Computed values

Task: estimate the r2SCAN shifted to the HSE06 gap with spin–orbit coupling result for Ra2AtBrF2 (space group P4mm).
Answer: photon energy hν at the 1 per micron onset of direct absorption 4.10 eV, calculated energy difference ΔE (absorption onset minus band gap) 0.15 eV, photon energy hν at the 10 per micron onset of direct absorption 5.09 eV, α_direct at λ = 589 nm 0.00 per μm and maximum theoretical PV efficiency for a 0.5-micrometer-thick absorber (direct absorption only) 0.0 %

Q: What does r2SCAN with spin–orbit coupling give for CsBeAsO4 (space group Pna2_1, #33)?
A: The r2SCAN+SOC band gap is 4.99 eV.

Q: What does r2SCAN+rVV10 give for a (1 0 -2)-oriented surface of BiScSe3 (space group P2_1/m, #11) (Se-terminated, with BiSe, Sc and Se beneath)?
A: The γ_surf is 0.45 J/m².

Task: estimate the r2SCAN+rVV10 result for amorphous C43H29N15Si13 at 1.940 g/cm³ (remark: a learned potential made the glass; this method failed its lab check; its conductivities tend to be low).
Answer: kAF (T = 100 K) 0.341 W m-1 K-1, kAF (T = 150 K) 0.512 W m-1 K-1, kAF (T = 200 K) 0.644 W m-1 K-1, kAF (T = 250 K) 0.746 W m-1 K-1, kAF (T = 400 K) 0.930 W m-1 K-1 and kAF (T = 500 K) 0.997 W m-1 K-1

Q: What does HSE06 give for GaOF (space group Pmn21)?
A: The magnetic moment is 0.00 μB/atom.

Q: What does r2SCAN give for Pt2CuIn (space group I4/mmm, #139)?
A: The B0 is 191 GPa.

Task: estimate the r2SCAN result for Gd3Ru (space group Pnma, #62).
Answer: electronic density of states at the Fermi level N(EF) 0.78 per eV per atom

Q: What does r2SCAN+rVV10 give for BiCO3 (space group R-3m, #166)?
A: The V/N is 13.3 Å^3/atom.